Simulation summary

formula & symmetry & case & functional & remark & ε(0) & measured \\
\hline
Ca6PtO8 & Fm-3m & - & r2SCAN & - & 11.0 & - \\
K$_2$NaCo(CN)$_6$ & P2$_1$/c, no. 14 & - & r2SCAN & - & 5.4 & - \\
quartz-type BPO4 & P3121 & - & r2SCAN & - & 5.6 & - \\
Cu$_2$B$_2$S$_3$Se & C2, no. 5 & ε$_{biax}$ = +2% in the (001) plane & r2SCAN & - & 9.5 & - \\
InMoO$_4$ & P2$_1$/c, no. 14 & - & r²SCAN+U and HSE06 & - & 23.5 & - \\
cubic perovskite CsMgCl$_3$ & - & under 1 GPa & PBEsol & - & 7.8 & - \\
spinel Mg$_2$SiO$_4$ & - & under biaxial strain of -3.6% in the (001) plane, other dimensions fixed & r2SCAN & - & 6.7 & unstrained Mg2SiO4 (forsterite, Pnma): static permittivity 6.2 (298 K) \\
AgAlTe$_2$ & I$\bar{4}$2d, no. 122 & uniaxial strain ∥ [110]: +1.6%, transverse dimensions constant & PBEsol & doubtful & 11.0 & - \\
Rb$_2$ThSi$_3$O$_9$ & P6$_3$/m, no. 176 & - & r2SCAN & - & 8.1 & - \\
AgS$_2$O$_7$ & P$\bar{1}$, no. 2 & - & r²SCAN and HSE06 & - & 7.3 & - \\
SrCuTeF & P4/nmm, no. 129 & - & PBEsol & - & 13.5 & - \\
CoC$_4$N$_2$H$_4$Cl$_2$ & Cmmm, no. 65 & - & r²SCAN+rVV10 and HSE06 & has imaginary modes & 4.3 & - \\
Bi$_2$NiPtO$_6$ & R3, no. 146 & - & r²SCAN+U and HSE06 & - & 33.1 & - \\
KHBr2 & I4/mcm & - & PBEsol & - & 7.9 & - \\
MnPt$_3$O$_8$ & R$\bar{3}$m, no. 166 & - & r²SCAN+rVV10 and HSE06 & - & 10.5 & - \\
Gd$_3$Y$_{13}$O$_{24}$ & C2, no. 5 & - & r²SCAN and HSE06 & - & 12.8 & - \\
Co$_4$SnS$_8$ & F$\bar{4}$3m, no. 216 & - & r2SCAN & - & 14.1 & - \\
MgVO$_2$ & R$\bar{3}$m, no. 166 & - & r²SCAN+U, with HSE06's ε∞ & - & 9.2 & - \\
AgAl(SO$_4$)$_2$ & C2/m, no. 12 & - & r2SCAN & - & 7.5 & - \\
CaV$_4$O$_9$ & P4/n, no. 85 & - & PBEsol+U & - & 8.3 & - \\
K5AgO2Po & P4/mmm & - & PBEsol & - & 7.5 & - \\
ottemannite Sn$_2$S$_3$ & Pnma, no. 62 & - & r²SCAN and r²SCAN+rVV10 & - & 19.0 & - \\
Al5O6(BO3) & Cmc21 & - & r2SCAN & - & 6.5 & - \\
SrIn$_2$S$_4$ & Fddd, no. 70 & - & r²SCANh & - & 9.6 & - \\